DFT results

According to r²SCAN+rVV10, monoclinic Hf<sub>2</sub>MoO<sub>7</sub> (space group No. 14) has an energy of formation of -3.1 eV/atom.

According to r²SCAN+rVV10, tetragonal Cd<sub>5</sub>In<sub>2</sub>Se<sub>8</sub> (space group No. 119) has an energy of formation of -0.7 eV/atom.

According to r2SCAN, hexagonal HfZr<sub>2</sub>O<sub>3</sub> (space group No. 190) has an energy of formation of -2.9 eV/atom.

At the r²SCAN+U level, Li4MnO4 (space group P-1) shows an energy of formation of -2.0 eV/atom.

According to r²SCAN+rVV10, monoclinic GeAsP (space group No. 4) has an energy of formation of 0.0 eV/atom.

According to r2SCAN, tetragonal ordered Mg<sub>0.5</sub>Hg<sub>0.5</sub>S (space group No. 122) has an energy of formation of -0.9 eV/atom.

At the PBEsol level, monoclinic AgLiMgO<sub>2</sub> (space group No. 12) shows an energy of formation of -1.5 eV/atom.

According to r2SCAN, monoclinic Ti<sub>4</sub>V<sub>2</sub>Sn<sub>3</sub>C<sub>3</sub> (space group No. 15) has an energy of formation of -0.6 eV/atom.

According to AM05, RbTaP2O8 (space group C2/m) has an energy of formation of -2.5 eV/atom.

According to r2SCAN, orthorhombic AgSb<sub>5</sub>O<sub>13</sub> (space group No. 63) has an energy of formation of -1.4 eV/atom.

At the r2SCAN level, tetragonal K<sub>3</sub>CuO<sub>2</sub> (space group No. 92) shows an energy of formation of -1.2 eV/atom.

At the r²SCAN+rVV10 level, cubic Ba<sub>2</sub>AuBi (space group No. 225) shows an energy of formation of -1.0 eV/atom.

According to PBEsol, tetragonal Cs<sub>2</sub>RbKH<sub>4</sub> (space group No. 123) has an energy of formation of -0.2 eV/atom.

According to r2SCAN, a random alloy of Sr<sub>x</sub>Ba<sub>1−x</sub>Bi<sub>2</sub>Ta<sub>2</sub>O<sub>9</sub> (x = 0.75) (space group No. 139) (remark: The cell didn't keep the structure that is given, since the atoms of one kind of site moved 0.44 Å together, so its values are those of a distorted form) has an energy of formation of -2.6 eV/atom.

According to r²SCAN+rVV10, trigonal Cs<sub>3</sub>Ge<sub>2</sub>Cl<sub>9</sub> (space group No. 156) has an energy of formation of -1.7 eV/atom.

According to r2SCAN, rhombohedral Li<sub>4</sub>CeP<sub>2</sub> (space group No. 166) has an energy of formation of -1.0 eV/atom.

At the r2SCAN level, rutile zinc fluoride (space group No. 136) shows an energy of formation of -2.6 eV/atom. As measured, ZnF2 (P42/mnm) has a formation enthalpy of -764.4 kJ/mol (298 K, fluorine bomb calorimetry).

According to rev-vdW-DF2, tetragonal VPd<sub>2</sub>Cu (space group No. 123) has an energy of formation of -0.2 eV/atom.

At the GAM level, monoclinic PtPdNiSi<sub>3</sub> (space group No. 6) (remark: doubtful: it includes the strain energy of another functional's geometry) shows an energy of formation of -0.7 eV/atom.

According to SevenNet-l3i5 (machine-learned potential), monoclinic Zr<sub>2</sub>Ir<sub>2</sub>AlGa<sub>3</sub> (space group No. 8) has an energy of formation of -0.7 eV/atom.

According to r2SCAN, tetragonal Nb<sub>2</sub>VSb (space group No. 131) has an energy of formation of -0.3 eV/atom.

According to r2SCAN, triclinic CaAg<sub>4</sub>MgO<sub>4</sub> (space group No. 2) has an energy of formation of -1.2 eV/atom.

According to AM05, trigonal GeGa<sub>4</sub>Se<sub>7</sub> (space group No. 164) (remark: doubtful: it includes the strain energy of another functional's geometry) has an energy of formation of -0.4 eV/atom.

At the HSE06 level, Y4AlCl5 (space group C2/m) (remark: doubtful: it includes the strain energy of another functional's geometry) shows an energy of formation of -1.7 eV/atom.

According to LAK, rhombohedral NaScSe<sub>2</sub> (space group No. 166) has an energy of formation of -1.8 eV/atom.

At the r²SCAN+D4 level, CdCl2-type cobalt chloride shows an energy of formation of -1.1 eV/atom. As measured, it has a formation enthalpy of -77.8 kcal/mol (298 K).

At the MS-PBEl level, orthorhombic TaMoIrPt (space group No. 47) shows an energy of formation of -0.6 eV/atom.

At the r2SCAN level, ScZrInAl (space group P4mm) shows an energy of formation of -0.5 eV/atom.

At the r2SCAN level, rhombohedral Ca<sub>2</sub>BiSbO<sub>6</sub> (space group No. 146) shows an energy of formation of -2.2 eV/atom.

At the BEEF-vdW level, orthorhombic V<sub>5</sub>AlC<sub>2</sub> (space group No. 71) (remark: doubtful: it includes the strain energy of another functional's geometry) shows an energy of formation of -0.4 eV/atom.

According to MACE-MPA-0 (machine-learned potential), monoclinic Cu<sub>2</sub>MgGeS<sub>2</sub>Se<sub>2</sub> (space group No. 5) has an energy of formation of -0.5 eV/atom.

At the r2SCAN level, monoclinic CsBiSiO<sub>4</sub> (space group No. 11) shows an energy of formation of -2.2 eV/atom.